First-principles data

P-4m2 AlGaAs2(001) [zincblende (100)] on Pmc21 InGaN2(100) [wurtzite (11-20)] / r²SCAN+rVV10 / shortest interatomic distance across the interface 1.90 Å
Cu<sub>8</sub>ScSi<sub>8</sub>U<sub>3</sub> in I4mm, +1.5% equibiaxial strain in (001) / GGA-PBEsol / volume per atom 15.2 Å3/atom
AuF<sub>2</sub>Na in P6<sub>3</sub>/mmc / vdW-DF (remark: doubtful) / directionally averaged hole effective mass (harmonic mean) 2.580 m0
SnTe<sub>2</sub> (tin ditelluride) in P-3m1 / r²SCAN+rVV10 / magnetic moment 0.00 μ_B/atom
AlBaHSi in P3m1 / r²SCAN (remark: signs depend on the cell's orientation) / electro-optic coefficient r<sub>33</sub> -8.47 pm/V / electro-optic coefficient r<sub>51</sub> -0.72 pm/V / electro-optic coefficient r<sub>22</sub> 0.47 pm/V / electro-optic coefficient r<sub>13</sub> 0.01 pm/V
Cmc21 SrBi2Ta2O9(100) on Pm-3m LaAlO3(110) / r²SCAN+rVV10 / shortest interatomic distance across the interface 1.94 Å
La<sub>3</sub>NOS<sub>2</sub> in C2/m / SevenNet-l3i5+D3(BJ) (machine-learned potential) / min. optical phonon freq. at Γ (imag. as negative) 58.36 cm^-1
Cu<sub>3</sub>HfZn in P2<sub>1</sub>/m / r²SCAN / volume per atom 13.9 Å3/atom